Simulation summary

We ran r2SCAN+rVV10 on barium copper hafnium selenide (Ba₂Cu₂HfSe₅) (space group C2/m) and found that its electrons per atom (filled shells, Ba 5p) is 6.0, its band centre from the valence band top (filled shells, Ba 5p) is -13.30 eV, its electrons per atom (filled shells, Cu 3d) is 9.7, its band centre from the valence band top (filled shells, Cu 3d) is -2.30 eV, its electrons per atom (filled shells, Hf 5d) is 2.7 and its electrons per atom (filled shells, Se 4p) is 5.0.

We ran r²SCAN on La₂PtGa₇ intermetallic (space group P4mm) and found that its electrons per atom (filled shells, Ga 4s) is 1.0, its band centre from the Fermi level (filled shells, Ga 4s) is -6.74 eV, its electrons per atom (filled shells, Ga 4p) is 2.0 and its band centre from the Fermi level (filled shells, Ga 4p) is -3.54 eV.

We ran r²SCAN on ScNi₉Zn₂ intermetallic (space group P4/mmm) and found that its electrons per atom (filled shells, Sc 3d) is 2.1, its band centre from the Fermi level (filled shells, Sc 3d) is -2.53 eV, its electrons per atom (filled shells, Ni 3d) is 8.9, its band centre from the Fermi level (filled shells, Ni 3d) is -1.87 eV, its electrons per atom (filled shells, Zn 3d) is 10 and its band centre from the Fermi level (filled shells, Zn 3d) is -7.20 eV.

We ran r2SCAN+rVV10 on nickel palladium telluride (Ni₃PdTe₈) (space group C2/m) and found that its electrons per atom (filled shells, Te 5p) is 4.2 and its band centre from the Fermi level (filled shells, Te 5p) is -3.40 eV.

When TaNbV2O6 (space group R3) is calculated with r2SCAN+U, the electrons per atom (filled shells, O 2p) is 5.0 and the band centre from the valence band top (filled shells, O 2p) is -6.23 eV.

We ran r²SCAN on strontium iridium tantalum oxide (Sr₂IrTaO₆) (space group Fm-3m) and found that its electrons per atom (filled shells, Ir 5d) is 7.0, its band centre from the valence band top (filled shells, Ir 5d) is -3.03 eV, its electrons per atom (filled shells, Ta 5d) is 2.5, its band centre from the valence band top (filled shells, Ta 5d) is -5.95 eV, its electrons per atom (filled shells, O 2p) is 5.1 and its band centre from the valence band top (filled shells, O 2p) is -4.77 eV.

When spinel ZnAl₂Se₄ is calculated with r²SCAN, the electrons per atom (filled shells, Zn 3d) is 10, the band centre from the valence band top (filled shells, Zn 3d) is -6.52 eV, the electrons per atom (filled shells, Al 3p) is 1.7, the electrons per atom (filled shells, Se 4p) is 4.7 and the band centre from the valence band top (filled shells, Se 4p) is -2.41 eV.

We ran r²SCAN on La3CF5 (space group C2/c) and found that its electrons per atom (filled shells, La 5d) is 1.3, its band centre from the valence band top (filled shells, La 5d) is -3.60 eV, its electrons per atom (filled shells, La 4f) is 0.2, its band centre from the valence band top (filled shells, La 4f) is -2.43 eV, its electrons per atom (filled shells, C 2p) is 3.0 and its band centre from the valence band top (filled shells, C 2p) is -0.50 eV.